With PBEsol+SOC, we obtain for MgSc2Rh (#99) (under 6 GPa) a net spin moment of 0.00 μB/atom.

Calculations on Sc4RuIn3 (P4/mmm) with r2SCAN yield a net spin moment of 0.00 μB/atom.

Calculations on Ag2Si2O5 (Pbcm) with r2SCAN yield a net spin moment of 0.00 μB/atom.

With GAM, we obtain for CrIr (#123) (lattice fixed to that of VIr) a net spin moment of 1.12 μB/atom.

Calculations on FePdAu2 (P4/mmm) with r2SCAN yield a net spin moment of 0.84 μB/atom.

With SCAN, we obtain for SrLaTiO4 (#107) a net spin moment of 0.00 μB/atom.

Calculations on the (1 0 0) surface plane of Mn2AlSi (#139) (5.6 Å thick film) with r2SCAN+rVV10 yield a net spin moment of 1.57 μB/atom.

With r2SCAN, we obtain for FePd14Al (#123) a net spin moment of 0.40 μB/atom.

Calculations on C18H26CuN4O4S2 (#2) with r2SCAN+rVV10 yield a net spin moment of 0.02 μB/atom.

Calculations on ZnGa2SiSb4 (#121) with HSE06+D3 yield a net spin moment of 0.00 μB/atom.

Calculations on BiMgFe2O6 (#146) with r2SCAN+U yield a net spin moment of 0.09 μB/atom.

With r2SCAN, we obtain for Sc6MnIn2 (#189) a net spin moment of 0.01 μB/atom.